Computed values

Crystal, Symmetry, Theory, Result
PdNiSi2, "P2_1/m, No. 11", SevenNet-0 (machine-learned potential), volume of the conventional unit cell 109.9 Å³; number of atoms in the cell 8
SrYSi4, I-4m2, r²SCAN+SOC, volume of the conventional unit cell 253.9 Å³; number of formula units Z 2
BaMg30NiO32, P4/mmm, r²SCAN+U, volume of the conventional unit cell 622.7 Å³; number of atoms in the cell 64; volume per atom 9.730 Å³
CdMn2O4 (cadmium manganite), "I4_1/amd, No. 141", r²SCAN+U, volume of the conventional unit cell (Z = 4) 336.0 Å³; volume per atom 12.00 Å³